First-principles data

* monoclinic CuNiS2Se2 (P2/m): DFT-PBEsol unit cell volume 100.2 Å³, number of atoms in the cell 6
* RuBe4Zn (F-43m): DFT-r2SCAN volume of the conventional unit cell 228.0 Å³, number of atoms in the cell 24
* LaMg7Al5 (Imm2): DFT-r2SCAN volume of the conventional unit cell 544.2 Å³, number of atoms in the cell 26
* tetragonal CeRh2Si2 (I4/mmm): DFT-PBE unit cell volume 169.5 Å³, number of atoms in the cell 10
* triclinic CuGa4NiS8 (P1): DFT-r2SCAN conventional cell volume 284.5 Å³, number of formula units Z 1
* monoclinic As3CaSrZn2 (C2/m): DFT-r2SCAN unit cell volume 637.6 Å³, number of atoms in the cell 28
* tetragonal GdLaSi4 (I-4m2): MACE-MPA-0 (machine-learned potential) unit cell volume (Z = 2) 244.2 Å³
* β-tin Ge (I41/amd): vdW-DF-cx unit cell volume (4 atoms) 77.45 Å³
* orthorhombic La2LiMg4Pt (Amm2): r2SCAN+SOC unit cell volume 393.6 Å³, number of formula units Z 2
* Al3In (I4/mmm): DFT-PBE volume of the conventional unit cell 154.6 Å³, number of formula units Z 2, volume per atom 19.33 Å³
* trigonal Lu3N4Zr2 (P-3m1): PET-OMAD-S (machine-learned potential) cell volume V (9 atoms) 124.7 Å³
* hexagonal AlCe3CoS7 (P63): DFT-r2SCAN unit cell volume (Z = 2) 524.2 Å³, volume per atom 21.84 Å³